Calculated properties

When ZrPt$_2$Zn in Pmmn is calculated with r2SCAN meta-GGA, the CIE 1976 lightness is 77, the a* coordinate in CIELAB color space is 1, the CIELAB b* is 2 and the C* (CIELAB color) is 3.
When electrons in Y4Al4O11 in P1 is calculated with r²SCAN with spin–orbit coupling, the thermopower at 600 K for a doping level of 1e+18 cm⁻³ is -696 uV/K, the thermopower at 600 K for a doping level of 1e+19 cm⁻³ is -498 uV/K, the thermopower at 600 K for a doping level of 1e+20 cm⁻³ is -302 uV/K and the thermopower at 600 K for a doping level of 1e+21 cm⁻³ is -123 uV/K.
When GdTlS$_2$ in R$\bar{3}$m is calculated with LDA+U, the maximum site-projected spin moment is 6.878 Bohr magnetons.
When Na$_5$NiO$_2$S in P4/mmm is calculated with r2SCAN meta-GGA, the E$_{form}$ is -1.2 eV per atom.
We ran r²SCAN and r²SCAN+rVV10 on CdAl$_4$Sb$_4$S in R3m (remark: signs depend on the cell's orientation) and found that its ionic Pockels tensor component r$_{33}$^ion is -1.40 pm/V, its ionic Pockels tensor component r$_{22}$^ion is 0.29 pm/V, its ionic Pockels tensor component r$_{13}$^ion is -0.03 pm/V and its ionic Pockels tensor component r$_{51}$^ion is -0.02 pm/V.
We ran r2SCAN meta-GGA on CaCu3Ru4O12 in Im-3 and found that its d ln μ/d ln V of the magnetic moment μ is 0.85 and its bulk modulus B is 237 GPa.
When the O self-interstitial (O$_\text{i}$) in monoclinic AlNbO$_4$ in C2/m is calculated with r²SCAN with HSE06 band edges (remark: further charges may be stable), the (+/2+) CTL above the VBM is 0.70 eV, the (+/2+) CTL below the CBM is 4.42 eV, the (0/+) CTL above the VBM is 1.90 eV, the (0/+) CTL below the CBM is 3.22 eV, the (2-/0) CTL above the VBM is 2.89 eV and the (2-/0) CTL below the CBM is 2.22 eV.
When Ge (110) (Fd$\bar{3}$m)/Cu$_3$TaTe$_4$ (100) (P$\bar{4}$3m) is calculated with r²SCAN+rVV10 with HSE06 band edges, the VBO (Ge − Cu$_3$TaTe$_4$) is 0.693 eV and the CBO (Ge − Cu$_3$TaTe$_4$) is -0.269 eV.
When GaAl$_2$P$_3$ in P3m1 (+1.6% [0001] uniaxial strain) is calculated with PBEsol+D3(BJ) (remark: without LO-TO splitting), the highest phonon wavenumber at q = 0 (without LO–TO splitting) is 446 cm⁻¹.
We ran r2SCAN meta-GGA on Pd$_4$CuAl$_5$ in P4/mmm and found that its real part of the dielectric function at 633 nm is -6.9 and its imaginary part of the relative permittivity at 633 nm is 5.7.
We ran r2SCAN meta-GGA on Sc3Au2Cu in P4/mmm and found that its E$_{form}$ is -0.7 eV per atom.
When Pd(111) on InTaO4(010) (wolframite structure) is calculated with r²SCAN+rVV10 with HSE06 band edges, the n-SBH is 2.39 eV.
We ran r²SCAN+rVV10 on the Ta-terminated ε-Fe2N-type Ta$_2$N (0001)/W (110) interface and found that its work of interfacial separation per unit area is 6.84 J/m^2, its work of adhesion (limited to the metal's work of cohesion) is 6.84 J/m^2, its Young contact angle θ$_Y$ is 41.6 ° and its interface spacing is 2.27 angstrom.
When negative charge carriers (e⁻) in Na$_4$Ti$_5$O$_{12}$ in C2/m is calculated with r²SCAN with spin–orbit coupling (remark: The electrons are so heavy that they may hop rather than move in bands, which the calculation assumes), the thermopower at 300 K for a doping level of 1e+18 cm⁻³ is -728 uV/K, the thermopower at 300 K for a doping level of 1e+19 cm⁻³ is -530 uV/K, the thermopower at 300 K for a doping level of 1e+20 cm⁻³ is -335 uV/K and the thermopower at 300 K for a doping level of 1e+21 cm⁻³ is -152 uV/K.
When RuCuGa$_2$ in Cmme is calculated with r2SCAN meta-GGA, the intensity reflection coefficient at 450 nm is 47 %, the intensity reflection coefficient at 550 nm is 45 %, the intensity reflection coefficient at 633 nm is 44 % and the intensity reflection coefficient at 650 nm is 44 %.
When Ca$_3$La$_2$Pd$_4$ in P2$_1$/c is calculated with r2SCAN meta-GGA, the electric field gradient V$_{zz}$ at La is 1.70 ×10²¹ V/m², the lanthanum electric field gradient (EFG) asymmetry parameter is 0.62, the magnitude of the La quadrupole coupling constant is 8.46 MHz and the highest ν$_{NQR}$(La) is 1.74 MHz.